Crystal; Space group; Case; Theory; Remark; ΔH_f [eV/atom]; measured
CsLuCdSe3; Cmcm, #63; -; optB88-vdW; -; -1.40; -
LiLa3HfTiO9; P-1; -; r²SCAN; -; -3.57; -
ordered Ta0.5Nb0.5HfSe3Te; P3m1, #156; -; HSE06; doubtful: it includes the strain energy of another functional's geometry; -1.08; -
Bi2O2Te; I4/mmm, #139; -; r²SCAN; -; -0.95; -
Ru4AlGe3; P4/mmm, #123; -; r²SCAN; -; -0.37; -
Sr2CaBN3; P4/mmm, #123; -; SCAN+rVV10; doubtful: it includes the strain energy of another functional's geometry; -1.23; -
CuPbSeTe; Pmn21; -; rVV10; -; -0.19; -
Ti12CuSn3; Pmmm, #47; -; r²SCAN; -; -0.24; -
ScAs5O14; P2_1/c, #14; spin polarisation off; r²SCAN; -; -1.50; -
C14H14CuIN2O2; Pc, #7; -; r2SCAN+rVV10; -; -0.14; -
SrCu4Sn2; I4/mcm; -; PBEsol; -; -0.25; -
Nb3V2O6; P63/mcm; -; r2SCAN+U; -; -2.31; -
Heusler MnCo2Ti; Fm-3m; -; LDA; -; -0.22; -
CaAg4Au; F-43m, #216; -; r²SCAN; -; -0.22; -
MnP-type PdGe; Pnma, #62; -; PET-OMAD-S (machine-learned potential); -; -0.52; -
RbHS; P2_1/m, #11; -; PBEsol; -; -0.79; RbHS (R-3m): formation enthalpy = -268.2 kJ/mol (298 K)